1. amorphous 96.9ZrO2-3.1Nb2O5 (mol%): r2SCAN+rVV10 (remark: a learned potential made the glass) density ρ 5.467 g cm⁻³, Young's modulus E 138.665 GPa, average cation coordination number 6.535, mean nearest-neighbour bond distance 2.124 Å, formation energy E_f -3.604 eV per atom
2. amorphous 39.8In2O3-43.8ZnO-16.4Ga2O3 (mol%): r2SCAN+rVV10 (remark: a learned potential made the glass) density ρ 6.326 g cm⁻³, Young's modulus E 112.046 GPa, average cation coordination number 5.059, mean nearest-neighbour bond distance 2.069 Å, formation energy E_f -1.776 eV per atom
3. LaAsP (space group P2_1/c): r2SCAN+rVV10 density ρ 5.66 g cm⁻³, formation energy with respect to competing phases 15 meV per atom, atomization energy per atom 4.87 eV per atom
4. CuCd2(PO4)2 (space group P-1): r2SCAN+U density ρ 4.84 g cm⁻³, formation energy with respect to competing phases -16 meV per atom